Ni0.375Mg0.625MoO4 (P2/c), configurationally random alloy | r²SCAN+U | regular-solution coefficient of the mixing energy 0.021 eV per shared site | ρ 5.06 g/cm^3 | excess volume relative to Vegard's law 0.0 %